La2Ti2O7 (Cmc21)
functional: r²SCAN
elastic constant (C44): 46.6 GPa
elastic constant (C55): 121 GPa
elastic constant (C66): 75.4 GPa

WCoPt (Imm2), -2% strain applied along the [010] axis
functional: r²SCAN
density of states within about 0.2 eV of the Fermi level: 0.707 states/eV per atom
mean Fermi velocity: 4.221 10⁵ m/s
energy relative to the unstrained cell: 3.468 meV/atom
uniaxial stress, positive in tension: -4.142 GPa